Calculated properties

Within DFT (PBEsol), monoclinic CoCu$_{2}$Ni (C2/m, #12) (remark: another spin order may be lower) is found to have a net magnetisation per formula unit of 2.14 Bohr magnetons. Within r2SCAN+U, inverse spinel Mn$_{2}$NiO$_{4}$ (P4$_{1}$22, #91) is found to have a net magnetisation per formula unit of 6.00 Bohr magnetons. Within vdW-DF3-opt2, orthorhombic AlCY (Cmcm, #63) is found to have a net magnetisation per formula unit of 0.00 Bohr magnetons. GaSb was studied in HSE06 hybrid DFT, where its net magnetisation per formula unit equals 0.00 Bohr magnetons. orthorhombic AmLiO$_{3}$Rb (Cmcm, #63) was studied in r2SCAN meta-GGA, where its net magnetisation per formula unit equals 5.00 Bohr magnetons. hexagonal CdPb$_{3}$Sr$_{5}$ (P6$_{3}$/mcm, #193) was studied in r2SCAN meta-GGA, where its net magnetisation per formula unit equals 0.83 Bohr magnetons. Within DFT (PBE), hexagonal Ga$_{2}$Ge$_{2}$Ni$_{7}$ (P$\bar{6}$m2, #187) is found to have a net magnetisation per formula unit of 0.00 Bohr magnetons. monoclinic F$_{10}$K$_{4}$TiV (C2/m, #12) was studied in DFT (PBEsol) (remark: another spin order may be lower), where its net magnetisation per formula unit equals 3.00 Bohr magnetons.